DFT results

At the r2SCAN+U level, the radium manganese fluoride RaMn2F6 in P-31m shows a mh (∥ ab) of 8.8 m_0. At the DFT (r2SCAN) level, the Ba-Mg-Zn compound Ba2Mg16Zn in R3m shows a Ba 5d partial density of states at the Fermi level per eV per Ba atom of 1.29 and a Zn 3d partial density of states at the Fermi level per eV per Zn atom of 0.003. At the Boltzmann equation in r2SCAN+rVV10 level, 2H-tungsten disulphide (temperature: 300) shows an isotropically averaged lattice contribution to the thermal conductivity at 300 K (vdW-corrected r2SCAN) of 132.5 W/mK, a smallest principal value of the lattice thermal conductivity tensor at 300 K from the Boltzmann transport equation with r²SCAN of 1.90 W/mK, an anisotropy factor κ_lat(max)/κ_lat(min) at T = 300 K from the BTE with the r2SCAN meta-GGA of 104.29, an average frequency-normalised phonon linewidth at 300 K (Boltzmann transport, r2SCAN) of 0.10 % and an off-diagonal fraction κOD/κL at 300 K (BTE, r2SCAN) of 0.00 %. Measurements on it find a thermal conductivity of 53 W/(m K) (bilayer). At the r2SCAN+rVV10 level, Cd3SeS2 in Fdd2 shows a maximum thickness-mode coupling k_t² for longitudinal bulk acoustic waves of 1.6 %, a piezoelectric charge coefficient d33 along the direction of its maximum of 7.3 pC/N, a maximum longitudinal piezoelectric constant e33 of 0.34 C m⁻², a highest e31,f of a substrate-clamped film of 0.34 C m⁻², a piezoelectric voltage coefficient g33 along the direction of its maximum of 85.3 mV m/N and a maximum piezoelectric energy-harvesting FOM (e31,f)²/(ε_0ε_r) of 1.4 GPa. At the DFT (r2SCAN) level, the lanthanum gallium nitride La4GaN2 in Cmcm shows a mean La Bader volume of 24.4 Å3, a mean Ga Bader volume of 34.4 Å3 and a mean N Bader volume of 17.2 Å3. At the r2SCAN and r2SCAN+rVV10 level, ordered Ba0.5Sr0.5Te0.5S0.5 in R3m shows a refractive index for light polarized perpendicular to the c axis of 2.244 and a refractive index for polarisation parallel to the c-axis of 2.230. According to hybrid DFT (HSE06), lead hexafluorozirconate in Cmme has a computed E_gap of 6.57 eV. At the DFT (r2SCAN) level, Sc8C3Se2 in C2/m shows an ωp of 2.14 eV, an rms Fermi velocity ⟨v_F²⟩^(1/2) of 2.28 ×10⁵ m/s, a ρλ of 26.0 ×10⁻¹⁶ Ω m², a minimum plasma energy ħω_p of 2.00 eV, an ωp,max of 2.26 eV and a figure of merit ρλ along the optimal transport axis of 24.3 ×10⁻¹⁶ Ω m².